First-principles data

compound	symmetry	method	result
La2O2(SeO4)	C2/c	DFT-r2SCAN	unit-cell volume 518.0 Å³; number of atoms in the cell 36
SnHgSTe	P4/mmm	PET-MAD-S 1.6 (machine-learned potential)	unit-cell volume 108.1 Å³; number of formula units Z 1
Sc$_{2}$O$_{2}$Te	P2$_{1}$/m	DFT-r2SCAN	unit-cell volume (10 atoms) 170.7 Å³
C$_{2}$H$_{12}$B$_{2}$N$_{2}$	P2$_{1}$/c	r2SCAN+D4+SOC	unit-cell volume (Z = 2) 260.2 Å³
intermetallic Hf$_{3}$TiSn$_{2}$	Fmm2	DFT-PBEsol	unit-cell volume (24 atoms) 502.0 Å³
NiAl5	P-3m1	MS0	unit-cell volume (6 atoms) 89.51 Å³
titanium monoselenide	P$\bar{6}$m2	DFT-PBEsol	unit-cell volume (2 atoms) 32.99 Å³
lutetium monotelluride	P$\bar{6}$m2	DFT-r2SCAN	unit-cell volume 55.28 Å³; number of atoms in the cell 2
Ga$_{7}$N$_{2}$P$_{3}$As$_{2}$	Cm	GFN1-xTB (tight binding)	unit-cell volume (Z = 2) 553.9 Å³
NbBa$_{3}$As$_{3}$O	Pnma	r2SCAN+rVV10	unit-cell volume (32 atoms) 1013 Å³
calcium silver telluride (CaAg$_{2}$Te$_{2}$)	P$\bar{3}$m1	DFT (LDA)	unit-cell volume (5 atoms) 126.7 Å³; volume per atom 25.34 Å³
PdFeSbO$_{5}$	P2/m	r2SCAN+U+rVV10	unit-cell volume (Z = 4) 363.5 Å³